Simulation summary

We ran r2SCAN+D4 on Cd(NH3)2F2 (space group C2/m) and found that its unit cell volume (22 atoms) is 178.2 Å³.

We ran r2SCAN meta-GGA on NaCa2ReH6 (space group P21/c) and found that its unit cell volume is 216.8 Å³ and its number of atoms in the cell is 20.

We ran DFT (PBE) on AlIn<sub>2</sub>O<sub>6</sub>Y (space group R3) and found that its unit cell volume (hexagonal axes, Z = 3) is 376.1 Å³ and its volume per atom is 12.54 Å³.

We ran DFT (PBEsol) on ordered In<sub>0.6</sub>Al<sub>0.4</sub>As<sub>0.2</sub>Sb<sub>0.8</sub> (space group R3m) and found that its unit cell volume (hexagonal axes, 30 atoms) is 932.9 Å³ and its volume per atom is 31.10 Å³.

When P<sub>3</sub>Rh<sub>8</sub> (space group Pm-3m) is calculated with r2SCAN meta-GGA, the unit cell volume is 160.8 Å³ and the number of atoms in the cell is 11.

We ran r2SCAN+rVV10 on LaSb<sub>4</sub>ScY<sub>2</sub> (space group P2/m) and found that its unit cell volume is 238.7 Å³ and its number of atoms in the cell is 8.

We ran optB88-vdW on COPbTi (space group P3m1) and found that its unit cell volume (Z = 1) is 67.36 Å³ and its volume per atom is 16.84 Å³.

When CaCuP (space group P6<sub>3</sub>/mmc) is calculated with DFT-LDA, the unit cell volume (6 atoms) is 103.8 Å³ and the volume per atom is 17.30 Å³.

We ran HSE06 hybrid DFT on Cd4ZnO5 (space group I4) and found that its unit cell volume is 248.6 Å³, its number of atoms in the cell is 20 and its volume per atom is 12.43 Å³.

When Ba<sub>4</sub>GaSb (space group Pnma) is calculated with r2SCAN meta-GGA, the unit cell volume is 1018 Å³ and the number of atoms in the cell is 24.

When Pb<sub>4</sub>Se<sub>3</sub>SnTe<sub>2</sub> (space group R3m) is calculated with MACE-MPA-0 (machine-learned potential), the unit cell volume (hexagonal axes, Z = 3) is 950.4 Å³ and the volume per atom is 31.68 Å³.

When LiSbS3 (space group R3c) is calculated with PET-MAD-S 1.6 (machine-learned potential), the unit cell volume (hexagonal axes, 30 atoms) is 603.8 Å³.

We ran MACE-MPA-0 (machine-learned potential) on Mo<sub>7</sub>Nb (space group Im-3m) and found that its unit cell volume (Z = 2) is 256.2 Å³.

We ran DFT (PBEsol) on OsTi<sub>2</sub> (space group P-3m1) and found that its unit cell volume is 89.10 Å³, its number of formula units Z is 2 and its volume per atom is 14.85 Å³.

We ran DFT-LDA on AsB<sub>4</sub>NSb<sub>2</sub> (space group R3m) and found that its unit cell volume (hexagonal axes, Z = 3) is 331.6 Å³.

We ran r2SCAN+rVV10 on BiBr<sub>6</sub>Cs<sub>2</sub>Tl (space group I4/m) and found that its unit cell volume (Z = 2) is 804.6 Å³.